DFT results

DFT-r2SCAN run on Pt8La2B (space group Amm2) finished: convex hull distance ΔE_hull = 0.0 meV atom⁻¹, cohesive energy per atom = 6.32 eV atom⁻¹, density of states at the Fermi level = 0.31 per eV per atom, Sommerfeld parameter γ from the bare DOS at EF = 8.1 mJ/(mol K²), mass density = 15.55 g/cm^3, ΔHf (incl. SOC) = -0.873 eV atom⁻¹
self-consistent phonons (a learned potential corrected by r2SCAN+rVV10, on DFT's structure as the potential relaxed it when warm) run on CdMg4Se5 (space group P3m1) finished: lattice vibrational entropy at T = 300 K (SCPH, ML force field corrected to r2SCAN) = 344 J/(mol K), vibrational free energy at 300 K from SCPH with an r2SCAN-corrected potential = -23.9 meV atom⁻¹, SCPH atomic volume at 300 K using an r2SCAN-corrected potential = 26.69 Å3/atom, anharmonicity measure σ at 300 K from SCPH with an r2SCAN+rVV10-corrected potential = 0.24
PBEsol+DMFT run on cobalt monotelluride (CoTe) (space group I4/m) finished: Sommerfeld coefficient = 6.062 mJ/(mol K²)
PET-MAD, harmonic, on a structure that the potential relaxed and DFT didn't run on MoBaS3 (space group P21/m) finished: ω_upper/ω_lower of the lowest phonon gap (MLIP, 1 if none) = 1.1, zero-point energy from a machine-learned potential = 39.9 meV atom⁻¹, MLIP vibrational entropy S_vib at 298 K = 150.5 J/(mol K)
DFT-r2SCAN run on Zr2As (space group Pnma) finished: convex hull distance ΔE_hull = 11 meV atom⁻¹, cohesive energy per atom = 5.79 eV atom⁻¹, density of states at the Fermi level = 0.72 per eV per atom, Sommerfeld parameter γ from the bare DOS at EF = 5.07 mJ/(mol K²), mass density = 7.15 g/cm^3
PBEsol+DMFT run on NiCo2Mo (space group P4/mmm) finished: Sommerfeld coefficient = 5.856 mJ/(mol K²)
DFT-r2SCAN run on Sb-alloyed Pt3Sn (Sb site fraction 2/5 on the Sn sublattice) finished: relative volume change upon formation from the pure elements = -12.4 %, ΔHf = -0.300 eV/atom, energy relative to competing phases = 0.051 eV/atom
DFT-r2SCAN run on La2Pt4AgGe3 (space group P-4m2) finished: convex hull distance ΔE_hull = 53 meV atom⁻¹, cohesive energy per atom = 5.42 eV atom⁻¹, density of states at the Fermi level = 0.44 per eV per atom, Sommerfeld parameter γ from the bare DOS at EF = 10.3 mJ/(mol K²), mass density = 11.57 g/cm^3, ΔHf (incl. SOC) = -0.887 eV atom⁻¹
r2SCAN+rVV10 run on AlGa4Sb5 (space group R3m) finished: S_vib at 50 K = 58 J/(mol K), S_vib at 100 K = 145 J/(mol K), S_vib at 200 K = 279 J/(mol K), S_vib at 298 K = 370 J/(mol K), S_vib at 600 K = 539 J/(mol K), S_vib at 1000 K = 665 J/(mol K)
r2SCAN+rVV10 run on IrBa3 (space group P63/mcm) finished: convex hull distance ΔE_hull = 48 meV atom⁻¹, cohesive energy per atom = 3.72 eV atom⁻¹, density of states at the Fermi level = 0.69 per eV per atom, Sommerfeld parameter γ from the bare DOS at EF = 6.52 mJ/(mol K²), mass density = 5.13 g/cm^3, ΔHf (incl. SOC) = -0.114 eV atom⁻¹
DFT-r2SCAN run on Ru2WMg (space group P4/mmm) finished: convex hull distance ΔE_hull = 45 meV atom⁻¹, cohesive energy per atom = 5.70 eV atom⁻¹, density of states at the Fermi level = 0.32 per eV per atom, Sommerfeld parameter γ from the bare DOS at EF = 3.00 mJ/(mol K²), mass density = 11.44 g/cm^3, ΔHf (incl. SOC) = -0.126 eV atom⁻¹
PBEsol+DMFT run on Al2Fe3Ti (space group P4/mmm) finished: Sommerfeld coefficient = 30.210 mJ/(mol K²)
PBEsol+DMFT run on AgTi (space group Fd-3m) finished: Sommerfeld coefficient = 13.158 mJ/(mol K²)
DFT-r2SCAN run on KYbP3O9 (space group P-6c2) finished: convex hull distance ΔE_hull = 59 meV atom⁻¹, cohesive energy per atom = 5.35 eV atom⁻¹, density of states at the Fermi level = 0.20 per eV per atom, Sommerfeld parameter γ from the bare DOS at EF = 6.7 mJ/(mol K²), mass density = 3.52 g/cm^3, ΔHf (incl. SOC) = -2.584 eV atom⁻¹
DFT-r2SCAN run on B2 NiMn (space group Pm-3m) finished: S_vib at 50 K = 2.2 J/(mol K), S_vib at 100 K = 13.0 J/(mol K), S_vib at 200 K = 36.6 J/(mol K), S_vib at 298 K = 54.2 J/(mol K), S_vib at 600 K = 87.4 J/(mol K), S_vib at 1000 K = 112.6 J/(mol K)
DFT-r2SCAN run on ScZrRuRh (space group P4mm) finished: convex hull distance ΔE_hull = 29 meV atom⁻¹, cohesive energy per atom = 6.23 eV atom⁻¹, density of states at the Fermi level = 0.31 per eV per atom, Sommerfeld parameter γ from the bare DOS at EF = 2.88 mJ/(mol K²), mass density = 8.30 g/cm^3
DFT-r2SCAN run on caesium hypophosphite (CsH2PO2) (space group Pnma) finished: constant-volume heat capacity at 50 K = 46.8 J/(mol K), constant-volume heat capacity at 100 K = 65.4 J/(mol K), constant-volume heat capacity at 200 K = 77.4 J/(mol K), constant-volume heat capacity at 298 K = 88.2 J/(mol K), constant-volume heat capacity at 600 K = 114.6 J/(mol K), constant-volume heat capacity at 1000 K = 131.4 J/(mol K)
r2SCAN+rVV10 run on AgYCaTe3 (space group Pnma) finished: constant-volume heat capacity at 50 K = 73.8 J/(mol K), constant-volume heat capacity at 100 K = 120.6 J/(mol K), constant-volume heat capacity at 200 K = 141.0 J/(mol K), constant-volume heat capacity at 298 K = 145.8 J/(mol K), constant-volume heat capacity at 600 K = 148.8 J/(mol K), constant-volume heat capacity at 1000 K = 149.4 J/(mol K)
DFT-r2SCAN run on CoTiSi (space group P-62m) finished: convex hull distance ΔE_hull = 115 meV atom⁻¹, cohesive energy per atom = 5.34 eV atom⁻¹, density of states at the Fermi level = 0.28 per eV per atom, Sommerfeld parameter γ from the bare DOS at EF = 2.01 mJ/(mol K²), mass density = 5.83 g/cm^3
r2SCAN+rVV10 run on La8As5S3 (space group R-3m) finished: convex hull distance ΔE_hull = 2 meV atom⁻¹, cohesive energy per atom = 5.75 eV atom⁻¹, density of states at the Fermi level = 0.34 per eV per atom, Sommerfeld parameter γ from the bare DOS at EF = 13.0 mJ/(mol K²), mass density = 5.89 g/cm^3
DFT-r2SCAN run on TaTiC2 (space group P4/mmm) finished: S_vib at 50 K = 3.2 J/(mol K), S_vib at 100 K = 14.8 J/(mol K), S_vib at 200 K = 42.0 J/(mol K), S_vib at 298 K = 66.8 J/(mol K), S_vib at 600 K = 124.4 J/(mol K), S_vib at 1000 K = 172.4 J/(mol K)
DFT-r2SCAN run on ZrNiPdZn (space group F-43m) finished: convex hull distance ΔE_hull = 71 meV atom⁻¹, cohesive energy per atom = 4.47 eV atom⁻¹, density of states at the Fermi level = 0.61 per eV per atom, Sommerfeld parameter γ from the bare DOS at EF = 5.76 mJ/(mol K²), mass density = 8.81 g/cm^3
PBEsol+DMFT run on MoSiC2 (space group R3m) finished: Sommerfeld coefficient = 3.828 mJ/(mol K²)
DFT-r2SCAN run on CuPt4Y (space group F-43m) finished: convex hull distance ΔE_hull = 78 meV atom⁻¹, cohesive energy per atom = 5.81 eV atom⁻¹, density of states at the Fermi level = 0.68 per eV per atom, Sommerfeld parameter γ from the bare DOS at EF = 9.54 mJ/(mol K²), mass density = 14.9 g/cm^3, ΔHf (incl. SOC) = -0.669 eV atom⁻¹